AgAlTe2 in I-42d by HSEsol → total spin moment 0.00 μB per formula unit
SmNi2Si3 in P6/mmm by DFT-PBEsol (remark: another spin order may be lower) → magnetic moment per formula unit 5.68 μB
GaCoZr in #189 by DFT-PBE → magnetic moment per formula unit 0.00 μB
VP2O7 in P21 by HSE03 → net magnetic moment per formula unit 1.0 μB
Mo3N2 in #194 by vdW-DF-cx → net moment 0.00 μB per formula unit
TiBAsO6 in P-1 by DFT-HSE06 → magnetic moment 0.00 μB/formula unit
Cd4(NO3)F7 in Pcca by HSE06+D3 → total spin moment per formula unit 0.00 μB
iron mononitride (FeN) in #186 by DFT-r2SCAN → total spin moment 0.00 μB/formula unit
Zn2Co3B2 in #65 by PBEsol+SOC (remark: another spin order may be lower) → total spin moment 1.14 μB per formula unit
Ba4MgC4N8F2 in #82 by DFT-HSE06 → magnetic moment 0.00 μB/formula unit
Al2Ra4O7 in #14 by DFT-r2SCAN → total magnetic moment 0.00 μB/formula unit
Au15Ag20Cr in #25 by DFT-r2SCAN (remark: the magnetic order is undecided) → net magnetic moment 4.31 μB per formula unit
K3CoF6 in Fm-3m by r²SCAN+U → net moment 0.00 μB per formula unit
ZnCdP4 in #7 by DFT-r2SCAN → total magnetic moment 0.00 μB per formula unit
Nb4Ba4O11 in #123 by DFT-r2SCAN → net magnetic moment 0.00 μB/formula unit
Sr4OCl6 in P63mc by DFT-r2SCAN → total spin moment per formula unit 0.00 μB
CsLiS in P213 by DFT-r2SCAN → magnetic moment 0.00 μB/formula unit
Zr4Ta2N3 in P4mm by DFT-r2SCAN → magnetic moment 0.00 μB/formula unit
barium lutetium tantalate (Ba2LuTaO6) in #139 by DFT-r2SCAN → total spin moment per formula unit 0.00 μB
AuNiNO5 in #2 by r²SCAN+rVV10 (remark: the magnetic order is undecided) → net magnetic moment per formula unit 1.25 μB
NbCrN2 in #8 by DFT-HSE06 → net magnetic moment 0.00 μB/formula unit
Mn3Li4O8 in #166 by DFT-r2SCAN → net moment 9.0 μB per formula unit
CuPt2Fe2 in #12 by DFT-r2SCAN → total spin moment per formula unit 7.01 μB
Ag2HgGeSe2S2 in Pmn21 by DFT-HSE06 → magnetic moment per formula unit 0.00 μB
Ru3Zr3As2Se in #189 by DFT-r2SCAN → magnetic moment 0.00 μB per formula unit
AlNdCaO4 in #63 by r²SCAN+rVV10 (remark: 4f moments left out) → total magnetic moment 0.00 μB/formula unit
V2SIBr in #10 by r²SCAN+rVV10 → magnetic moment 0.00 μB per formula unit
MgCe2Cu2 in P4/mbm by DFT-r2SCAN (remark: other calculations of this phase find no net moment) → net moment per formula unit 2.23 μB
NiFe3B2 in #42 by AM05 → net moment 5.96 μB per formula unit
potassium thioantimonite (K3SbS3) in #198 by r²SCAN+rVV10 → magnetic moment per formula unit 0.00 μB
SnIn2Pd2Rh4Mn3 in #59 by DFT-r2SCAN → net moment 13.89 μB per formula unit
TlRhGeSeS3 in R-3 by DFT-r2SCAN → net magnetic moment per formula unit 0.00 μB